Calculated properties

Task: estimate the PET-OMAD-S (machine-learned potential) result for RhCuAl$_4$ (I422).
Answer: unit cell volume (12 atoms) 178.2 Å³

Q: What does MACE-MPA-0+D3(BJ) (machine-learned potential) give for sodium hydroxide (Pbcm) (remark: doubtful: it relaxed to a cell whose proportions differ from the given one's by over 8%)?
A: The unit cell volume (Z = 4) is 118.3 Å³.

Q: What does HSEsol give for Co$_3$PtNi$_2$ (P3m1)?
A: The unit cell volume (6 atoms) is 72.28 Å³.

Task: estimate the PET-MAD-S 1.6 (machine-learned potential) result for SnSi$_2$ (I4/mmm).
Answer: unit cell volume 120.0 Å³ and number of atoms in the cell 6

Task: estimate the DFT (r2SCAN) result for HgCu5 (Amm2).
Answer: unit cell volume 157.9 Å³ and number of formula units Z 2

Q: What does r2SCAN+U give for CoFe2F8 (C2/m)?
A: The unit cell volume is 576.0 Å³ and the number of atoms in the cell is 44.

Q: What does DFT (r2SCAN) give for Mo$_8$Cr (I4/mmm)?
A: The unit cell volume (18 atoms) is 273.6 Å³.

Q: What does SOGGA give for Zr$_4$AgAl$_3$ (Pmmm)?
A: The unit cell volume (Z = 1) is 150.2 Å³.

Task: estimate the r2SCAN0 result for Cs2ZnGe3Te8 (P212121).
Answer: unit cell volume 2142 Å³, number of atoms in the cell 56 and volume per atom 38.25 Å³

Task: estimate the DFT (LDA) result for nitratine (sodium nitrate).
Answer: unit cell volume (hexagonal axes) 338.9 Å³ and number of atoms in the cell 30

Q: What does DFT (LDA) give for alpha-cristobalite silica?
A: The unit cell volume is 166.6 Å³, the number of formula units Z is 4 and the volume per atom is 13.88 Å³.

Task: estimate the DFT-PBEsol result for PbZnSeTe (R3m).
Answer: unit cell volume (hexagonal axes, 12 atoms) 304.4 Å³

Task: estimate the PET-MAD-S 1.6 (machine-learned potential) result for W$_4$Rh$_5$Zn (P4/mmm).
Answer: unit cell volume (10 atoms) 143.7 Å³

Task: estimate the hybrid DFT (HSE06) result for Ti$_2$Cu$_2$GeSiSb$_2$ (P$\bar{4}$m2).
Answer: unit cell volume 134.6 Å³, number of formula units Z 1 and volume per atom 16.83 Å³

Task: estimate the DFT-PBEsol result for Ba$_2$Ni$_3$ (P$\bar{3}$m1).
Answer: unit cell volume (5 atoms) 133.4 Å³

Task: estimate the DFT-PBE result for α-Zr (P63/mmc).
Answer: unit cell volume 46.82 Å³ and number of atoms in the cell 2

Task: estimate the DFT (r2SCAN) result for MoRe$_3$O$_8$ (P2).
Answer: unit cell volume (12 atoms) 125.6 Å³

Q: What does hybrid DFT (HSE06) give for Rb$_3$NaAu$_2$As$_2$ (Pm)?
A: The unit cell volume is 253.0 Å³ and the number of formula units Z is 1.

Task: estimate the DFT (r2SCAN) result for LiPt$_4$Zn$_3$ (Pmmm).
Answer: unit cell volume (Z = 1) 111.0 Å³ and volume per atom 13.88 Å³

Q: What does HSEsol give for CsAl(PO$_4$)F (P2$_1$3)?
A: The unit cell volume (32 atoms) is 589.8 Å³.

Q: What does DFT-PBEsol give for HfTiVN$_4$ (Cmc2$_1$)?
A: The unit cell volume is 273.8 Å³ and the number of atoms in the cell is 28.

Task: estimate the DFT-PBEsol result for SnSi$_7$C$_8$ (Pm).
Answer: unit cell volume 175.5 Å³ and number of atoms in the cell 16

Task: estimate the DFT (r2SCAN) result for strontium carbide (C2/m).
Answer: unit cell volume 232.2 Å³ and number of formula units Z 4

Q: What does LDA+SOC give for La2PSe (P4/mmm)?
A: The unit cell volume is 105.7 Å³ and the number of formula units Z is 1.

Task: estimate the HSE06+D3(BJ) result for NaTaOCl$_4$ (C2).
Answer: unit cell volume (Z = 2) 306.6 Å³ and volume per atom 21.90 Å³

Task: estimate the DFT (LDA) result for InAl$_5$N$_6$ (R3).
Answer: unit cell volume (hexagonal axes) 391.4 Å³ and number of atoms in the cell 36

Task: estimate the DFT (r2SCAN) result for thiospinel CuRh$_2$S$_4$.
Answer: unit cell volume (56 atoms) 943.0 Å³

Task: estimate the DFT (r2SCAN) result for lanthanum orthotellurate (P2$_1$2$_1$2$_1$).
Answer: unit cell volume 544.7 Å³, number of formula units Z 4 and volume per atom 15.13 Å³

Task: estimate the DFT (r2SCAN) result for molybdenum pentoxide (Cmmm).
Answer: unit cell volume (Z = 2) 182.7 Å³

Task: estimate the DFT-PBE result for GaAlP$_2$ (R3m).
Answer: unit cell volume (hexagonal axes) 250.4 Å³ and number of atoms in the cell 12

Task: estimate the DFT-PBE result for Mg$_2$ZnSi$_3$N$_6$ (Cm).
Answer: unit cell volume 262.8 Å³ and number of formula units Z 2

Task: estimate the BEEF-vdW result for CrGe$_2$F$_6$ (P$\bar{1}$).
Answer: unit cell volume (9 atoms) 170.3 Å³